Simulation summary

MACE-MPA-0 (machine-learned potential) predicts that Ba$_2$SnPbO$_6$ [No. 123] has a unit cell volume (Z = 1) of 155.5 Å³.
r²SCAN predicts that La$_2$WO$_6$ [No. 15] has a unit cell volume (36 atoms) of 538.9 Å³ and a volume per atom of 14.97 Å³.